Calculated properties

- NaGeN (P6$_{3}$mc): PBEsol unit cell volume 84.64 Å³, number of atoms in the cell 6, volume per atom 14.11 Å³
- RbGeH$_{2}$ (C2): LDA conventional cell volume (16 atoms) 351.3 Å³
- w-BN (P6$_{3}$mc): LDA volume of the unit cell (4 atoms) 23.09 Å³
- HfTiN$_{2}$ (hafnium titanium nitride) (C2/m): MACE-MPA-0 (machine-learned potential) unit-cell volume 172.0 Å³, number of formula units Z 4, volume per atom 10.75 Å³
- RuRh3Pt12 (P4/mmm): r2SCAN unit cell volume 239.0 Å³, number of atoms in the cell 16, volume per atom 14.94 Å³
- 1T-HfSe$_{2}$ (P-3m1): rev-vdW-DF2 cell volume V 75.74 Å³, number of formula units Z 1
- Hf$_{9}$Ti$_{2}$Sn$_{5}$O$_{32}$ (hafnium titanium tin oxide) (P2): r2SCAN cell volume V (Z = 1) 569.8 Å³
- Ta$_{3}$WIr$_{4}$ intermetallic (Pmmm): r2SCAN unit cell volume (8 atoms) 124.9 Å³
- CdSnSTe (P4/mmm): PBEsol unit cell volume 102.6 Å³, number of atoms in the cell 4
- PtFeNi$_{2}$ intermetallic (Pmmm): MACE-MPA-0 (machine-learned potential) (remark: not the ground state) unit cell volume (4 atoms) 50.23 Å³
- Cs$_{2}$MgInSb$_{2}$ (cesium magnesium indium antimonide) (Ibam): r2SCAN+rVV10 cell volume 901.0 Å³, number of atoms in the cell 24
- Bi$_{2}$Ti$_{2}$S$_{5}$ (bismuth titanium sulfide) (P-3m1): r2SCAN+D4 cell volume (Z = 1) 191.7 Å³, volume per atom 21.30 Å³
- Ba(SH)Br (P63mc): r2SCAN+rVV10 unit-cell volume (8 atoms) 231.6 Å³, volume per atom 28.95 Å³
- CaAl$_{5}$P$_{3}$ (calcium aluminum phosphide) (P2$_{1}$/m): r2SCAN cell volume V (Z = 4) 747.0 Å³, volume per atom 20.75 Å³
- Ba$_{3}$Lu$_{2}$Y$_{2}$O$_{9}$ (barium lutetium yttrium oxide) (R3): r2SCAN volume of the conventional unit cell (hexagonal axes, Z = 3) 794.9 Å³
- GeS (R3m): r2SCAN+rVV10 cell volume (hexagonal axes) 122.6 Å³, number of atoms in the cell 6
- Cs$_{2}$Rb$_{2}$AuIBr$_{2}$ (Cmmm): r2SCAN+D3(BJ) volume of the conventional unit cell 744.1 Å³, number of atoms in the cell 16, volume per atom 46.51 Å³
- SnZrPtSTe$_{4}$Se (Cm): PBEsol volume of the conventional unit cell (18 atoms) 466.9 Å³
- CsNaK$_{4}$I$_{6}$ (cesium sodium potassium iodide) (C2/m): PET-OMAD-S+D3(BJ) (machine-learned potential) volume of the unit cell (Z = 2) 958.1 Å³, volume per atom 39.92 Å³
- HfVSe$_{3}$Te (P3m1): r2SCAN+rVV10 conventional cell volume 147.3 Å³, number of formula units Z 1
- Sc4Sb2O (I4/mmm): r2SCAN cell volume V 280.3 Å³, number of atoms in the cell 14, volume per atom 20.02 Å³
- GeSbS$_{3}$ (R-3): SevenNet-l3i5+D3(BJ) (machine-learned potential) unit cell volume (hexagonal axes) 682.9 Å³, number of formula units Z 6
- TiCo$_{2}$Ni intermetallic (P4/mmm): r2SCAN-L unit cell volume (Z = 1) 46.21 Å³
- LaNi$_{4}$Ge (lanthanum nickel germanide) (P-6m2): r2SCAN unit cell volume (6 atoms) 88.44 Å³
- PbI2 (P63/mmc): r2SCAN+rVV10 unit cell volume (Z = 2) 249.3 Å³, volume per atom 41.55 Å³
- SiCl$_{2}$ (Pnma): r2SCAN+rVV10 cell volume 338.8 Å³, number of formula units Z 4
- Hg3Be4S3Te4 (R3m): PET-OMat-S (machine-learned potential) unit cell volume (hexagonal axes, 42 atoms) 1007 Å³
- GaAl$_{2}$P$_{2}$As (P3m1): GFN1-xTB (tight binding) unit cell volume (Z = 1) 131.2 Å³, volume per atom 21.87 Å³
- Zr$_{3}$Co$_{5}$Ni$_{16}$ intermetallic (P-43m): r2SCAN cell volume V (24 atoms) 290.6 Å³, volume per atom 12.11 Å³
- CoPt$_{2}$Pd intermetallic (P4/mmm): PBEsol volume of the conventional unit cell (Z = 1) 55.49 Å³
- C$_{2}$H$_{4}$N$_{2}$Se$_{2}$ (P2$_{1}$/c): rVV10 volume of the conventional unit cell 270.4 Å³, number of atoms in the cell 20, volume per atom 13.52 Å³
- ScHf$_{2}$Zr intermetallic (Pmm2): PBEsol unit cell volume 88.08 Å³, number of atoms in the cell 4, volume per atom 22.02 Å³